## FeNi2Te4 (space group C2/m), at 10 GPa
PBEsol+DMFT results
electronic specific-heat coefficient γ: 17.500 mJ/(mol K²)

## TaNi2 (space group Fd-3m)
PBEsol+DMFT results
electronic specific-heat coefficient γ: 11.913 mJ/(mol K²)

## VGeAs (space group I4mm), same cell size and shape as NbGeAs
PBEsol+DMFT results
electronic specific-heat coefficient γ: 7.665 mJ/(mol K²)

## TiMoSSe3 (space group P3m1), under biaxial strain of +0.8% in the (0001) plane
PBEsol+DMFT results
electronic specific-heat coefficient γ: 3.330 mJ/(mol K²)